Cs2PtSb2 (Cmcm); r2SCAN+rVV10; number of electrons in occupied 5p states per Cs atom: 6.0; Cs 5p-band center vs. VBM (occupied states): -9.35 eV; number of electrons in occupied 5d states per Pt atom: 9.2; Pt 5d-band center vs. VBM (occupied states): -2.08 eV; number of electrons in occupied 5s states per Sb atom: 1.7; Sb 5s-band center vs. VBM (occupied states): -8.62 eV